Computed values

Formula & Symmetry & Functional & Mean electronic permittivity \\
\hline
Wadsley–Roth VNb$_{9}$O$_{25}$ & - & r²SCAN & 5.30 \\
SnGeTe$_{2}$ & No. 160 & r²SCAN+rVV10 and r²SCAN & 19.24 \\
Ga$_{4}$CdSb$_{4}$Se & No. 160 & r²SCAN+rVV10 and r²SCAN & 13.18 \\
SnAuHo & No. 216 & r²SCAN & 19.47 \\
NaLa(SO4)2·H2O & P3121 & r²SCAN & 2.55 \\
CaAs$_{2}$F$_{12}$ & No. 115 & r²SCAN+rVV10 and r²SCAN & 1.93 \\
BiAlNi$_{2}$Zr$_{2}$ & No. 122 & r²SCAN & 20.72 \\